Calculated properties

C12H12CdO6 (C2221); r2SCAN+rVV10; E_form -0.47 eV/atom
Pd3Au3Zn2Al4 (100) (P4/mmm), slab: large; BEEF-vdW, on RPBE's structures; H adsorption energy (BEEF-vdW) 0.31 eV; CO adsorption energy (BEEF-vdW) -0.63 eV; ΔE_H* − ΔE_CO* (BEEF-vdW) 0.94 eV
LiIn5Se4S4 (F-43m), neutral In monovacancy (VIn), In-rich; r2SCAN+rVV10; defect formation enthalpy ΔHf 3.60 eV
AgZn2GaTe4 (I-42m), at 300 K; r2SCAN+rVV10; ω at 50% κph accumulation 26 cm⁻¹; ω at 90% κph accumulation 72 cm⁻¹
C2H8I3NSn (Pna21); r2SCAN+rVV10 shifted to the HSE06 gap; long-wavelength index of refraction 2.14; clamped-ion dielectric permittivity ε(∞) 4.60; refractive index at 589 nm 2.29; birefringence Δn at long wavelengths 0.101; birefringence Δn at 589 nm 0.129; Abbe number Vd 10
Pt3Ag2 (I4/mmm); DFT-r2SCAN; N_5d(EF) of Pt in states/(eV·Pt atom) 1.37; N_4d(EF) of Ag in states/(eV·Ag atom) 0.070
SrSnS2 (Cm), holes; HSE06+SOC; Seebeck coefficient at 600 K and a carrier concentration of 1e+18 cm⁻³ 441 μV/K; Seebeck coefficient at 600 K and a carrier concentration of 1e+19 cm⁻³ 248 μV/K; Seebeck coefficient at 600 K and a carrier concentration of 1e+20 cm⁻³ 102 μV/K
Hf2GeTe2 (P-3c1); r2SCAN+D4; magnetic moment 0.00 μB/atom
orthorhombic Ba3GeO(010) grown on tetragonal CaWO4(001); r2SCAN+rVV10; work of interfacial separation 0.74 J/m2; shortest film–substrate distance 2.28 Å; interface dipole -1.60 eV
XeF2 (I4/mmm); r2SCAN+rVV10; elastic constant C11 23.0 GPa; elastic constant C12 11.9 GPa; elastic constant C13 10.6 GPa; elastic constant C33 53.7 GPa; elastic constant C44 11.7 GPa; elastic constant C66 11.2 GPa
Ni5V2O8(OH)4 (C2/m); r2SCAN+U; mh* (∥ b) 2.2 mₑ; valence-band hole effective mass at an angle of 2° to the reciprocal axis c* 6.0 mₑ; hole eff. mass (2° from a) 21 mₑ
CsAgCdF6 (Imma); DFT-r2SCAN; electron DOS mass mde 2.0 mₑ; effective density of states in the conduction band at room temperature 7.2e+19 per cm³; energy difference between the first and second conduction bands 0.42 eV; hole effective mass mp* 3.3 mₑ; density-of-states mass md* for holes 3.2 mₑ; valence band effective density of states Nv at room temperature 1.5e+20 per cm³
Y2SeS2 (Immm); r2SCAN+rVV10; B/G 2.00; longitudinal speed of sound 4.89 km s⁻¹; S-wave velocity VS 2.68 km s⁻¹; average speed of sound 2.99 km s⁻¹; θ_Debye 296 K; κ_min 0.63 W m⁻¹ K⁻¹
Ba2Au12Al7 (P-6); DFT-r2SCAN; DOS at EF with SOC 0.31 per eV per atom
Ba2Y(CO3)2F3 (Pbcn), Zr-on-Y substitution (ZrY); r2SCAN with HSE06 band edges; emission FWHM at room temperature for hole capture in charge state 0 0.79 eV
Ba6Y2PtRu3O18 (P3m1); r2SCAN shifted to the HSE06 gap; calculated absorption threshold measured from the band-gap energy 0.25 eV; lowest photon energy with direct absorption coefficient α_dir ≥ 10 μm⁻¹ 2.40 eV; optical absorption coefficient for vertical transitions at a wavelength of 589 nm 3.8 per μm; ideal PCE at 0.5 μm absorber thickness (direct transitions only) 24.9 %
Y2Ag2SiGe (P-6m2), m/n superlattice, m = 1, n = 1; DFT-PBEsol; V/N 20.3 Å3/atom
AuGaSn (P4/nmm); DFT-r2SCAN; elastic shear modulus 13 GPa; Young's modulus 36 GPa
cubic SrS(100) grown on rhombohedral Ba2BiSbO6(01-12); r2SCAN+rVV10; shortest film–substrate distance 2.46 Å
NaYRuH6 (F-43m), Co-on-Ru substitution (CoRu); r2SCAN with HSE06 band edges (remark: further charges may be stable); zero-phonon line energy E_ZPL for capture of a hole by the defect with charge 0 3.12 eV; lattice reorganization energy λ (h⁺ capture, initial q = 0) 0.65 eV; mean phonon energy of the q → q + 1 hole-capture transition with q = 0 135 meV; classical barrier ΔEb for non-radiative hole capture in the 0 charge state 2.38 eV; PL band maximum ħω_max for radiative capture of a VBM hole in charge state 0 2.48 eV
TiFe4Si3 (P4/mmm); r2SCAN shifted to the HSE06 gap; calculated absorption threshold measured from the band-gap energy 0.01 eV; lowest photon energy with direct absorption coefficient α_dir ≥ 10 μm⁻¹ 1.28 eV; optical absorption coefficient for vertical transitions at a wavelength of 589 nm 33 per μm; ideal PCE at 0.5 μm absorber thickness (direct transitions only) 33.0 %
SrPd2Zn4 (P42/mnm); DFT-r2SCAN; reflectance trough wavelength 440 nm; reflectance at the dip minimum 49 %
Ni2PtUO8 (Cmmm); r2SCAN+U; Ni atomic magnetic moment μ(Ni) 1.58 μB; Pt atomic magnetic moment μ(Pt) 0.11 μB; U atomic magnetic moment μ(U) 0.07 μB
Ca2CuO3 (Immm), Cu 2p3/2 core level; DFT-HSE06; binding energy with respect to the top of the valence band 929.97 eV